Calculated properties

## VCoB3 (space group No. 63)
r²SCAN results
remark: metallic, and in good metals electrons carry most of the heat
B/G: 1.37
longitudinal sound velocity: 9.92 km s⁻¹
transverse wave speed cT: 6.03 km s⁻¹
vm: 6.66 km s⁻¹
θ_Debye: 1005 K
minimum lattice thermal conductivity κ_min: 3.1 W/(m K)

## VPt4Zn3 (space group No. 123)
r²SCAN results
remark: metallic, and in good metals electrons carry most of the heat
B/G: 2.43
longitudinal sound velocity: 4.55 km s⁻¹
transverse wave speed cT: 2.35 km s⁻¹
vm: 2.63 km s⁻¹
θ_Debye: 323 K
minimum lattice thermal conductivity κ_min: 0.88 W/(m K)

## In8Sn (space group I4/mmm)
r²SCAN results
remark: metallic, and in good metals electrons carry most of the heat
B/G: 7.75
longitudinal sound velocity: 2.63 km s⁻¹
transverse wave speed cT: 0.87 km s⁻¹
vm: 0.99 km s⁻¹
θ_Debye: 99 K
minimum lattice thermal conductivity κ_min: 0.28 W/(m K)

## Zr2SnGeTe2 (space group No. 115)
r²SCAN results
remark: metallic, and in good metals electrons carry most of the heat
B/G: 1.53
longitudinal sound velocity: 4.76 km s⁻¹
transverse wave speed cT: 2.81 km s⁻¹
vm: 3.11 km s⁻¹
θ_Debye: 325 K
minimum lattice thermal conductivity κ_min: 0.71 W/(m K)